{"formula": "montroydite (mercury(II) oxide)", "xc": "optB88-vdW", "remark": "doubtful: it relaxed to a cell whose proportions differ from the given one's by over 8%", "unit-cell volume [Å³]": 119.6, "number of atoms in the cell": 8}
{"formula": "Ruddlesden–Popper Sr3Sn2O7", "sg": "Cmc21, No. 36", "xc": "DFT-r2SCAN", "unit-cell volume (48 atoms) [Å³]": 682.1}
{"formula": "Li3Hg", "sg": "P63/mmc", "xc": "DFT-PBE", "unit-cell volume [Å³]": 143.3, "number of atoms in the cell": 8}
{"formula": "RbCoC4O4", "sg": "I-4", "xc": "DFT-HSE06", "unit-cell volume [Å³]": 379.2, "number of atoms in the cell": 20, "volume per atom [Å³]": 18.96}
{"formula": "B1 Pd2", "sg": "I4/mcm, No. 140", "xc": "DFT-PBEsol", "unit-cell volume (Z = 4) [Å³]": 138.6}
{"formula": "Cd1 P1 Pt5", "sg": "P4/mmm, No. 123", "xc": "PET-OMat-S (machine-learned potential)", "unit-cell volume (7 atoms) [Å³]": 112.6}
{"formula": "ordered Sn0.25Si0.25Ge0.5", "sg": "P3m1, No. 156", "xc": "DFT-r2SCAN", "unit-cell volume [Å³]": 99.65, "number of atoms in the cell": 4}
{"formula": "C1 Ga2 Ta4", "sg": "P-3m1, No. 164", "xc": "DFT-r2SCAN", "unit-cell volume [Å³]": 109.8, "number of atoms in the cell": 7, "volume per atom [Å³]": 15.69}
{"formula": "Ag1 Au1 Pd6", "sg": "P4/mmm, No. 123", "xc": "DFT-r2SCAN", "unit-cell volume [Å³]": 124.0, "number of formula units Z": 1, "volume per atom [Å³]": 15.50}
{"formula": "Ag1 Au1 O4 Sc2", "sg": "P2/c, No. 13", "xc": "r2SCAN+rVV10", "unit-cell volume (Z = 2) [Å³]": 218.2}
{"formula": "Mg2 Nb2 Zr1", "sg": "I4/mmm, No. 139", "xc": "PET-OMAD-S (machine-learned potential)", "unit-cell volume [Å³]": 196.2, "number of atoms in the cell": 10, "volume per atom [Å³]": 19.62}
{"formula": "Br1 Cl3 Hf2 N4 Ti2", "sg": "Pm, No. 6", "xc": "PBE+D3(BJ)", "unit-cell volume (12 atoms) [Å³]": 221.7, "volume per atom [Å³]": 18.48}
{"formula": "Al2 Ga1 In1 P4", "sg": "P-4m2, No. 115", "xc": "PET-OMAD-S (machine-learned potential)", "unit-cell volume [Å³]": 172.1, "number of formula units Z": 1, "volume per atom [Å³]": 21.51}
{"formula": "O8 Ta1 Ti3", "sg": "Immm, No. 71", "xc": "DFT-PBEsol", "unit-cell volume (Z = 2) [Å³]": 258.5, "volume per atom [Å³]": 10.77}
{"formula": "Ag1 Cs1 P2 S6", "sg": "C2, No. 5", "xc": "r2SCAN+rVV10", "unit-cell volume (Z = 2) [Å³]": 505.2, "volume per atom [Å³]": 25.26}
{"formula": "C4 Si2 Ta3 Ti3", "sg": "P3m1, No. 156", "xc": "PET-OMat-S (machine-learned potential)", "unit-cell volume (Z = 1) [Å³]": 150.8}
{"formula": "dimanganese phosphide", "sg": "P4/nmm, No. 129", "xc": "DFT-r2SCAN", "unit-cell volume (Z = 2) [Å³]": 76.44}
{"formula": "Co1 H6 Na1 Pb1", "sg": "Cm, No. 8", "xc": "DFT-PBEsol", "unit-cell volume (18 atoms) [Å³]": 182.1}
{"formula": "Cd3 Pt1", "sg": "Pmmm, No. 47", "xc": "MACE-MPA-0 (machine-learned potential)", "unit-cell volume (Z = 1) [Å³]": 77.27, "volume per atom [Å³]": 19.32}
{"formula": "Ce8B4C5N3", "sg": "Cm", "xc": "r2SCAN+rVV10", "unit-cell volume (40 atoms) [Å³]": 582.4}
{"formula": "N3 Sc2 Y1", "sg": "I4/mmm, No. 139", "xc": "AM05", "unit-cell volume (Z = 2) [Å³]": 148.3}
{"formula": "Al1 Au2", "sg": "Cmc21, No. 36", "xc": "DFT-PBEsol", "unit-cell volume (Z = 8) [Å³]": 395.6}
{"formula": "Cu1 Sn1 V2", "sg": "P21/m, No. 11", "xc": "DFT-r2SCAN", "unit-cell volume [Å³]": 483.2, "number of formula units Z": 8}
{"formula": "Au1 Ga1 Li2", "sg": "F-43m, No. 216", "xc": "DFT-PBE", "unit-cell volume (Z = 4) [Å³]": 242.1}
{"formula": "Cd1 Ge1 Se2 Sn2 Te3 Zn1", "sg": "P3m1, No. 156", "xc": "DFT-r2SCAN", "unit-cell volume [Å³]": 294.7, "number of formula units Z": 1}
{"formula": "In4 N1 P3", "sg": "P3m1, No. 156", "xc": "vdW-DF", "unit-cell volume [Å³]": 202.6, "number of formula units Z": 1}
{"formula": "scheelite-type lutetium orthovanadate", "xc": "DFT-PBEsol", "unit-cell volume (24 atoms) [Å³]": 269.2, "volume per atom [Å³]": 11.21}
{"formula": "copper(II) dichromate", "sg": "C2/c, No. 15", "xc": "r2SCAN+U+rVV10", "unit-cell volume [Å³]": 558.0, "number of formula units Z": 4, "volume per atom [Å³]": 13.95}
{"formula": "Fe4 Ga2 O9", "sg": "C2/m, No. 12", "xc": "r2SCAN+U", "unit-cell volume [Å³]": 658.8, "number of atoms in the cell": 60}
{"formula": "Al1 Ta1 Zr1", "sg": "Cmme, No. 67", "xc": "DFT-r2SCAN", "unit-cell volume [Å³]": 228.1, "number of atoms in the cell": 12, "volume per atom [Å³]": 19.01}
{"formula": "K2Zn6O7", "sg": "P42/mnm", "xc": "DFT-r2SCAN", "unit-cell volume (30 atoms) [Å³]": 388.8}
{"formula": "N1 Ru1 Ta1", "sg": "P4/nmm, No. 129", "xc": "r2SCAN+rVV10", "unit-cell volume (6 atoms) [Å³]": 71.63}